Crystal; Space group; Functional; Bulk modulus B [GPa]
V12IrSi3; Pmmm; DFT (r2SCAN); 218
C18H18Cu3N18Na2O6; P-1; r2SCAN+rVV10; 14
orthorhombic LaInO3; -; DFT (r2SCAN); 159
Er3Os4Ge13; Pm-3n; DFT (r2SCAN); 130
RhPd2Zn5; I4/mmm; DFT (r2SCAN); 152
PdAg2Zn; P4/mmm; DFT (r2SCAN); 128
TlBa2Sr2V3O12; I41/acd; DFT (r2SCAN); 74
Rh2SnSi; Pmmn; DFT (r2SCAN); 168